DFT (r2SCAN) gives LaYCrN4 [P21/m] (remark: has imaginary modes; without LO-TO splitting) a highest zone-center phonon of 908 cm-1. DFT (r2SCAN) predicts that MnMoZr [Imma] has a width of the hyperbolic range of photon energy of 0.00 eV, a chroma C* of 1, a lightness L* of 82, a redness a* of 0.00, a yellowness b* of 1 and a least plasma energy over polarisations of 2.36 eV. r²SCAN+rVV10 predicts that electron self-trapping in Ga2Mg2SeS4 [P-3m1] (remark: no self-trapped carrier was found) has a trapping energy of 0.00 eV. hybrid DFT (HSE06) predicts that BiAu4In2Sb [Amm2] (2 + 2 superlattice) (remark: doubtful: it includes the strain energy of another functional's geometry) has a formation energy of -0.1 eV/atom. DFT (r2SCAN) predicts that ZnRh4Sr2Sb3 [P-4m2] has a resistivity times mean free path along worst axis of 23.4 ×10⁻¹⁶ Ω m². DFT (r2SCAN) gives ReB2-type WB2 [P63/mmc] a states at the Fermi level of 0.11 per eV per atom. DFT (r2SCAN) predicts that LiNbO3-type zinc metagermanate (-2% uniaxial strain along [11-20]) has a lattice constant a of 5.019 Å, a lattice constant c of 13.12 Å, a density of 6.567 g/cm³, a mean distance to the nearest neighbour of 1.881 Å, a shortest distance from Ge to its first shell of neighbours of 1.852 Å and a longest distance from Ge to its first shell of neighbours of 1.967 Å. r²SCAN+rVV10 gives C16H12N4O4Zn [C2/c] a shear modulus of 8.6 GPa, a Young's modulus of 23.2 GPa, a Poisson ratio of 0.35, a density of 1.77 g/cm³, a hydrostatic bulk modulus of 18.3 GPa and a universal anisotropy index of 4.2. Boltzmann equation in r²SCAN, with C's mass set to 3 gives rhombohedral tetraaluminium tricarbide (temperature: 300, grain: 50, mass of: C, mass: 3.0) a mean lattice thermal conductivity at 300 K by the Boltzmann equation in r2SCAN, with one element's mass changed of 47.70 W/(m K), a lattice thermal conductivity in its best direction at 300 K by the Boltzmann equation in r2SCAN, with one element's mass changed of 48.76 W/(m K), a lattice thermal conductivity in its worst direction at 300 K by the Boltzmann equation in r2SCAN, with one element's mass changed of 45.57 W/(m K), a ratio of the best direction's lattice thermal conductivity to the worst's at 300 K by the Boltzmann equation in r2SCAN, with one element's mass changed of 1.07, a mean lattice thermal conductivity with one isotope of each element at 300 K by the Boltzmann equation in r2SCAN, with one element's mass changed of 47.71 W/(m K) and a mean width of the phonons, as a share of their frequency, at 300 K by the Boltzmann equation in r2SCAN, with one element's mass changed of 0.71 %. DFT (r2SCAN) gives Ga3PdBa4 [Pmm2] a spin polarisation at Fermi level of 11 %. DFT (r2SCAN) predicts that a disordered solid solution of AgInxRh1−xO2 (x = 0.5) [R-3m] has a volume of 14 Å³/atom. hybrid DFT (HSE06) predicts that SnMn15O24 [R-3] has a computed least direct gap of 0.19 eV.